First-principles data

Cl6 Cs1 Cu1 In1 Rb1 in F-43m; PET-MAD-S 1.6 (machine-learned potential); cell volume (40 atoms) 1049 Å³
zinc-blende HgSe in F-43m; DFT-PBEsol; cell volume (8 atoms) 232.1 Å³
HfCl2IBr in Pc; r2SCAN+rVV10; cell volume (Z = 2) 324.3 Å³
3R-copper aluminum oxide; DFT-r2SCAN; cell volume (hexagonal axes) 118.8 Å³; number of formula units Z 3
C2 Hf1 Si1 in P6_3mc; DFT-PBEsol; cell volume (Z = 2) 103.8 Å³; volume per atom 12.98 Å³
Ba2IrCuZn4 in Amm2; DFT-r2SCAN; cell volume (Z = 2) 365.0 Å³; volume per atom 22.81 Å³
MgB7 in Imma; r2SCAN+rVV10; cell volume (64 atoms) 502.4 Å³; volume per atom 7.850 Å³
BiIn3S6 in P21/m; DFT-r2SCAN; cell volume 481.2 Å³; number of formula units Z 2; volume per atom 24.06 Å³